Calculated properties

Calculations on N$_2$O$_3$ (dinitrogen trioxide) (P2$_1$2$_1$2$_1$) with r2SCAN+rVV10 shifted to the HSE06 gap yield a refractive index at long wavelengths of 1.85, an electronic permittivity of 3.44, a refractive index at 589 nm of 1.99, a birefringence at long wavelengths of 0.175, a birefringence at 589 nm of 0.277 and a Abbe number of 5.4.

Calculations on Ag$_5$Br$_4$F (R3m) with r2SCAN+rVV10 shifted to the HSE06 gap yield a refractive index at long wavelengths of 2.07, an electronic permittivity of 4.29, a refractive index at 589 nm of 2.08, a birefringence at long wavelengths of 0.136, a birefringence at 589 nm of 0.021 and an onset of direct absorption at 1 per μm of 1.28 eV.

Calculations on CoC$_2$N$_4$H$_2$ (cobalt hydrogencyanamide) (Pnnm) with r2SCAN shifted to the HSE06 gap yield a refractive index at long wavelengths of 1.83, an electronic permittivity of 3.36, a refractive index at 589 nm of 1.87, a birefringence at long wavelengths of 0.391, a birefringence at 589 nm of 0.407 and a Abbe number of 32.

With r2SCAN shifted to the HSE06 gap, we obtain for AgYSr$_2$S$_4$ (P2/m) a refractive index at long wavelengths of 2.29, an electronic permittivity of 5.23, a refractive index at 589 nm of 2.40, a birefringence at long wavelengths of 0.053, a birefringence at 589 nm of 0.073 and an onset of direct absorption at 1 per μm of 3.07 eV.

With r2SCAN shifted to the HSE06 gap, we obtain for NpCa$_2$K$_3$O$_6$ (C2/m) a refractive index at long wavelengths of 1.79, an electronic permittivity of 3.19, a refractive index at 589 nm of 1.81, a birefringence at long wavelengths of 0.055, a birefringence at 589 nm of 0.061 and a Abbe number of 39.

Calculations on VK$_3$Br$_6$ (R$\bar{3}$c) with r2SCAN+U+rVV10 shifted to the HSE06 gap yield a refractive index at long wavelengths of 1.77, an electronic permittivity of 3.14, a refractive index at 589 nm of 1.83, a birefringence at long wavelengths of 0.009, a birefringence at 589 nm of 0.007 and a Abbe number of 17.

Calculations on FeAgRbBr$_5$ (C2/c) with r2SCAN+U+rVV10 shifted to the HSE06 gap yield a refractive index at long wavelengths of 1.99, an electronic permittivity of 3.98, a refractive index at 589 nm of 1.99, a birefringence at long wavelengths of 0.110, a birefringence at 589 nm of 0.385 and an onset of direct absorption at 1 per μm of 1.79 eV.

With r2SCAN shifted to the HSE06 gap, we obtain for Na$_3$EuC$_3$O$_9$ (Ama2) a refractive index at long wavelengths of 1.63, an electronic permittivity of 2.66, a refractive index at 589 nm of 1.69, a birefringence at long wavelengths of 0.089, a birefringence at 589 nm of 0.127 and a Abbe number of 8.1.

Calculations on Pt$_3$NiO$_6$ (Cmmm) with r2SCAN+U shifted to the HSE06 gap yield a refractive index at long wavelengths of 3.13, an electronic permittivity of 9.78, a refractive index at 589 nm of 3.10, a birefringence at long wavelengths of 0.544, a birefringence at 589 nm of 0.579 and an onset of direct absorption at 1 per μm of 1.22 eV.

With r2SCAN shifted to the HSE06 gap, we obtain for Rb$_3$IO$_5$ (Cmcm) a refractive index at long wavelengths of 1.68, an electronic permittivity of 2.81, a refractive index at 589 nm of 1.70, a birefringence at long wavelengths of 0.021, a birefringence at 589 nm of 0.024 and a Abbe number of 42.

With r2SCAN shifted to the HSE06 gap, we obtain for SrCl2F2 (C2/m) a refractive index at long wavelengths of 1.61, an electronic permittivity of 2.60, a refractive index at 589 nm of 1.64, a birefringence at long wavelengths of 0.376, a birefringence at 589 nm of 0.412 and a Abbe number of 38.

Calculations on Rb$_2$PdBr$_4$ (rubidium tetrabromopalladate) (P4/mmm) with r2SCAN+rVV10 shifted to the HSE06 gap yield a refractive index at long wavelengths of 1.79, an electronic permittivity of 3.22, a refractive index at 589 nm of 1.86, a birefringence at long wavelengths of 0.241, a birefringence at 589 nm of 0.298 and an onset of direct absorption at 1 per μm of 3.59 eV.

With r2SCAN shifted to the HSE06 gap, we obtain for Sn$_2$Ni$_2$TaY (Pmn2$_1$) a refractive index at long wavelengths of 4.60, an electronic permittivity of 21.2, a refractive index at 589 nm of 4.73, a birefringence at long wavelengths of 0.033, a birefringence at 589 nm of 0.104 and an onset of direct absorption at 1 per μm of 0.90 eV.

Calculations on TlNa$_3$K$_2$O$_4$ (Pnnm) with r2SCAN shifted to the HSE06 gap yield a refractive index at long wavelengths of 1.80, an electronic permittivity of 3.25, a refractive index at 589 nm of 1.90, a birefringence at long wavelengths of 0.037, a birefringence at 589 nm of 0.031 and a Abbe number of 7.7.

Calculations on ZnMnSnO4 (P4122) with r2SCAN+U shifted to the HSE06 gap yield a refractive index at long wavelengths of 1.96, an electronic permittivity of 3.85, a refractive index at 589 nm of 2.03, a birefringence at long wavelengths of 0.002, a birefringence at 589 nm of 0.015 and an onset of direct absorption at 1 per μm of 2.66 eV.

Calculations on HgAs2 (P-3m1) with r2SCAN+rVV10 shifted to the HSE06 gap yield a refractive index at long wavelengths of 3.61, an electronic permittivity of 13.0, a refractive index at 589 nm of 5.17, a birefringence at long wavelengths of 0.206, a birefringence at 589 nm of 1.214 and an onset of direct absorption at 1 per μm of 1.61 eV.

With r2SCAN shifted to the HSE06 gap, we obtain for NpY$_2$Li$_2$S$_6$ (C2/m) a refractive index at long wavelengths of 2.27, an electronic permittivity of 5.15, a refractive index at 589 nm of 2.37, a birefringence at long wavelengths of 0.146, a birefringence at 589 nm of 0.174 and a Abbe number of 15.

Calculations on NpTmBaO$_6$ (P$\bar{3}$1c) with r2SCAN shifted to the HSE06 gap yield a refractive index at long wavelengths of 1.96, an electronic permittivity of 3.85, a refractive index at 589 nm of 2.02, a birefringence at long wavelengths of 0.118, a birefringence at 589 nm of 0.132 and a Abbe number of 20.

With r2SCAN+rVV10 shifted to the HSE06 gap, we obtain for Rb2MnCr2Se6 (C2/m) a refractive index at long wavelengths of 3.11, an electronic permittivity of 9.68, a refractive index at 589 nm of 3.10, a birefringence at long wavelengths of 0.640, a birefringence at 589 nm of 0.438 and an onset of direct absorption at 1 per μm of 0.84 eV.

With r2SCAN shifted to the HSE06 gap+SOC, we obtain for IrSrLiH$_6$ (F$\bar{4}$3m) a refractive index at long wavelengths of 1.94, an electronic permittivity of 3.75, a refractive index at 589 nm of 1.98, a Abbe number of 32, an onset of direct absorption at 1 per μm of 5.18 eV and a calculated onset above band gap of 0.70 eV.

With r2SCAN shifted to the HSE06 gap, we obtain for PdCa$_3$P$_2$ (Pnma) a refractive index at long wavelengths of 3.27, an electronic permittivity of 10.7, a refractive index at 589 nm of 3.64, a birefringence at long wavelengths of 0.196, a birefringence at 589 nm of 0.211 and an onset of direct absorption at 1 per μm of 0.87 eV.

With r2SCAN shifted to the HSE06 gap, we obtain for NaAgN$_2$O$_6$ (C2/c) a refractive index at long wavelengths of 1.69, an electronic permittivity of 2.87, a refractive index at 589 nm of 1.73, a birefringence at long wavelengths of 0.353, a birefringence at 589 nm of 0.385 and a Abbe number of 28.

With r2SCAN shifted to the HSE06 gap, we obtain for HgBaRb$_2$F$_8$ (P2/m) a refractive index at long wavelengths of 1.79, an electronic permittivity of 3.19, a refractive index at 589 nm of 1.39, a birefringence at long wavelengths of 0.235, a birefringence at 589 nm of 0.931 and an onset of direct absorption at 1 per μm of 1.74 eV.

Calculations on Cd$_3$TeO$_6$ (cadmium orthotellurate) (R$\bar{3}$) with r2SCAN shifted to the HSE06 gap yield a refractive index at long wavelengths of 1.96, an electronic permittivity of 3.85, a refractive index at 589 nm of 2.02, a birefringence at long wavelengths of 0.008, a birefringence at 589 nm of 0.006 and an onset of direct absorption at 1 per μm of 3.35 eV.